According to r2SCAN+U, the Ti2TaO6(110) surface (P42nm, #102) (outermost layer 3 O, subsurface Ti4Ta2O6) has a surface energy of 0.88 J/m².
According to r2SCAN+rVV10, the Bi4MgTe7(10-12) surface (P-3m1, #164) has a surface energy of 0.47 J/m².
According to EAM (force field), the TiTa4Mo5(101) surface (P4/mmm, #123) (film 9.4 angstroms in thickness) has a surface energy of 2.44 J/m².
According to r2SCAN, the CdZn3S2Se2(010) surface (Cm, #8) (film 4.0 angstroms in thickness) has a surface energy of 0.36 J/m².
At the r2SCAN level, the LiTl2TiCl6(10-10) surface (R-3, #148) (film 8.0 angstroms in thickness) shows a surface energy of 0.24 J/m².
According to r2SCAN, the HgZn3Se4(100) surface (Pmn21, #31) has a surface energy of 0.30 J/m².
According to r2SCAN+rVV10, the Sr5YSe6(131) surface (C2/m, #12) (outermost layer Se, subsurface Sr5YSe4) has a surface energy of 0.56 J/m².
According to r2SCAN, the eta-carbide Nb4Ni2C(111) surface (NM calculation) has a surface energy of 2.61 J/m².
At the PBEsol level, the monoclinic iron(III) arsenate(010) surface (film 12.2 angstroms in thickness) (remark: not the ground state) shows a surface energy of 0.55 J/m².
According to r2SCAN, the (110) face of tausonite (strontium titanium oxide) has a surface energy of 1.22 J/m².
According to r2SCAN, the V2As24O41(010) surface (P222, #16) (remark: perhaps lowered by a distortion) has a surface energy of 0.13 J/m².
At the r2SCAN level, the PrPa2O6(0001) surface (P-3m1, #164) shows a surface energy of 1.07 J/m².
At the r2SCAN+rVV10 level, the Ga(NO2)(NO3)4(10-1) surface (C2, #5) shows a surface energy of 0.21 J/m².
According to r2SCAN+rVV10, the Hf3Se2(10-11) surface (P63/mmc, #194) has a surface energy of 1.90 J/m².
At the r2SCAN level, the hexagonal molybdenum monophosphide(10-11) surface shows a surface energy of 2.11 J/m².
According to r2SCAN, the AuTi6O12Cl(100) surface (C2/c, #15) has a surface energy of 0.47 J/m².
At the r2SCAN level, the (10-10) surface of SrPd4Ga6 (P-6m2) shows a surface energy of 1.00 J/m².
According to r2SCAN, the LuAl3C3(0001) surface (P63/mmc, #194) (remark: may be polar) has a surface energy of 1.99 J/m².
According to r2SCAN, the V3Al(110) surface (P4/mmm, #123) (film 6.5 angstroms in thickness) has a surface energy of 2.54 J/m².
According to r2SCAN, the Mn2VAl(331) surface (Fm-3m, #225) has a surface energy of 2.15 J/m².
At the r2SCAN-L level, the Cs2SiH2F4(010) surface (C2/m, #12) (film 11.8 angstroms in thickness) (remark: doubtful: it includes the strain energy of another functional's geometry) shows a surface energy of 0.40 J/m².
At the r2SCAN+rVV10 level, the Y4C5(100) surface (Pbam, #55) shows a surface energy of 1.58 J/m².
According to r2SCAN+rVV10, the PdNiIn2Bi(11-20) surface (P3m1, #156) (film 4.5 angstroms in thickness) (remark: doubtful: it includes the strain energy of another functional's geometry) has a surface energy of 0.83 J/m².
According to r2SCAN+rVV10, the ZrTiS6(001) surface (Pm, #6) has a surface energy of 0.18 J/m².
At the HSE06 level, the Ca4SnP(101) surface (P4/mmm, #123) (film 16.4 angstroms in thickness) (remark: doubtful: it includes the strain energy of another functional's geometry) shows a surface energy of 0.49 J/m².
At the r2SCAN+rVV10 level, the Ti2ZnN(001) surface (Cmcm, #63) shows a surface energy of 2.05 J/m².
According to r2SCAN, the AgBiCu15Ga8Al7Te32(110) surface (P1, #1) (remark: perhaps lowered by a distortion) has a surface energy of 0.31 J/m².
According to r2SCAN, the Hf4CuSi4(112) surface (C2/m, #12) has a surface energy of 1.87 J/m².
At the r2SCAN level, the Os4GeSi3(11-23) surface (R3, #146) (remark: may be polar) shows a surface energy of 2.25 J/m².
At the r2SCAN level, the (001) surface of α-PdBi2 (C2/m) shows a surface energy of 0.41 J/m².
According to EAM (force field), the (0001) surface of Ni3Cu2Al (P-3m1) (6.2 Å film) has a surface energy of 1.52 J/m².
At the r2SCAN+rVV10 level, the Ca4Sb2Te(211) surface (I-42d, #122) shows a surface energy of 0.80 J/m².